HSE12s predicts that CaPdAu (Imma) has a volume of the conventional unit cell (Z = 4) of 243.3 Å³ and a volume per atom of 20.27 Å³.
r²SCAN gives Zr2Co (I4/mcm) a cell volume V of 223.4 Å³, a number of formula units Z of 4 and a volume per atom of 18.62 Å³.
MACE-MPA-0 (machine-learned potential) predicts that scandium arsenate (Cmmm) has a volume of the unit cell (12 atoms) of 132.2 Å³ and a volume per atom of 11.02 Å³.
r2SCAN+SOC predicts that Hf₄NbN₄ (I4/m) has a unit cell volume (Z = 2) of 225.8 Å³.
r2SCAN+rVV10 gives FeSnSe₃ (I4̄m2) a volume of the conventional unit cell (40 atoms) of 947.2 Å³ and a volume per atom of 23.68 Å³.
r2SCAN+rVV10 gives Ca₂Li₂STeF₂ (P4mm) a unit cell volume of 140.2 Å³ and a number of formula units Z of 1.
r²SCAN gives Ca₂LaAuTe₄ (P2/m) a unit cell volume (8 atoms) of 258.7 Å³ and a volume per atom of 32.33 Å³.
HSE06+D3 predicts that ZrW2O8 (P-3m1) has a cell volume (11 atoms) of 185.3 Å³.
PET-OMAD-S (machine-learned potential) predicts that cubic CsGeCl3 (Pm-3m) has a volume of the unit cell (5 atoms) of 141.6 Å³.
GGA-PBEsol gives double perovskite K₂AgSbCl₆ a conventional cell volume (Z = 4) of 1146 Å³.
r²SCAN predicts that ordered Hf₀.₅Ti₀.₅W₂ (F4̄3m) has a conventional cell volume of 424.6 Å³ and a number of atoms in the cell of 24.
GGA-PBEsol predicts that MoFeCuIn (P4mm) has a unit cell volume (4 atoms) of 58.24 Å³.
r²SCAN predicts that HfZr₂Ta₂O₁₁ (Pnma) has a cell volume V (64 atoms) of 668.8 Å³ and a volume per atom of 10.45 Å³.
r2SCAN+rVV10 predicts that CuPS₄ (C2/c) has a cell volume (Z = 4) of 577.2 Å³.
r²SCAN gives K₃NiO₂ (P4₂/mnm) a cell volume (Z = 2) of 252.5 Å³ and a volume per atom of 21.04 Å³.
r²SCAN predicts that RbLu2CuSe3S (Cmcm) has a unit cell volume (32 atoms) of 783.7 Å³.
r²SCAN gives YB₆C₂ (Cmmm) a conventional cell volume (Z = 4) of 358.2 Å³.
r2SCAN+U gives BaCuFeF₆ (P1̄) a unit cell volume (Z = 4) of 499.7 Å³.
SevenNet-l3i5 (machine-learned potential) predicts that FePtNi₂ (Pmmm) has a cell volume V (4 atoms) of 49.41 Å³.
SevenNet-l3i5 (machine-learned potential) gives ZnTe (F-43m) a conventional cell volume (Z = 4) of 236.7 Å³.
PET-OMat-S (machine-learned potential) gives MgFeF₄ (Cmmm) a unit cell volume (Z = 2) of 145.0 Å³ and a volume per atom of 12.08 Å³.
HSE predicts that Ba₂Zn₄AlGaGe₂ (Amm2) has a unit cell volume of 443.2 Å³, a number of formula units Z of 2 and a volume per atom of 22.16 Å³.
rev-vdW-DF2 gives MoSeTe (P3̄m1) a unit cell volume (Z = 2) of 138.0 Å³.
GFN1-xTB (tight binding) predicts that CoNi3Si8 (Pmmm) has a cell volume (12 atoms) of 174.8 Å³ and a volume per atom of 14.57 Å³.